compound; space group; method; result
Ba1 O14 P4 Ti2; C2/c, no. 15; r2SCAN+U; "volume of the conventional unit cell (Z = 4) 1093 Å³; volume per atom 13.01 Å³"
Ca4 Sb2 Te1; I4̄2d, no. 122; r2SCAN+rVV10; volume of the conventional unit cell (Z = 4) 840.6 Å³
Ni2 Te1; P3̄m1, no. 164; r2SCAN+rVV10; volume of the conventional unit cell (6 atoms) 101.8 Å³
CaCu2Si2; I4/mmm; r²SCAN; "volume of the conventional unit cell 160.6 Å³; number of formula units Z 2"
Hg2 Mg1 S6 Zn3; Cm, no. 8; r²SCAN; volume of the conventional unit cell (24 atoms) 528.9 Å³
ordered ZnS₀.₆Se₀.₄; Cm, no. 8; PBEsol; volume of the conventional unit cell (20 atoms) 408.2 Å³
Cu1 K1 Ni1 Se2; I4̄m2, no. 119; r²SCAN; "volume of the conventional unit cell (Z = 2) 213.5 Å³; volume per atom 21.35 Å³"
Ca1 Hf1 Pt2; P4/mmm, no. 123; AM05; "volume of the conventional unit cell 78.18 Å³; number of atoms in the cell 4; volume per atom 19.54 Å³"
Co2AlSi; P4/mmm; GAM; "volume of the conventional unit cell 43.08 Å³; number of atoms in the cell 4; volume per atom 10.77 Å³"
B4 Th1; P4/mbm, no. 127; r²SCAN; "volume of the conventional unit cell 217.2 Å³; number of formula units Z 4"
Be1 Cs1 Mn1 S3; Cmcm, no. 63; r²SCAN; volume of the conventional unit cell (24 atoms) 543.8 Å³
Y2OS2; P21/c; SevenNet-0 (machine-learned potential); "volume of the conventional unit cell (20 atoms) 392.0 Å³; volume per atom 19.60 Å³"
C1 Cr6 Ge4 Ho1; R3̄m, no. 166; r²SCAN; "volume of the conventional unit cell (hexagonal axes) 522.7 Å³; number of formula units Z 3"
Ge1 In2 P1 W2; Amm2, no. 38; PBE+D3(BJ); "volume of the conventional unit cell 227.8 Å³; number of atoms in the cell 12"
Ca2 Ni1 Si2; C2/m, no. 12; r²SCAN; "volume of the conventional unit cell (Z = 4) 402.2 Å³; volume per atom 20.11 Å³"
Ga1 Ge1 In1 Te3; Fmm2, no. 42; HISS; "volume of the conventional unit cell 667.9 Å³; number of formula units Z 4"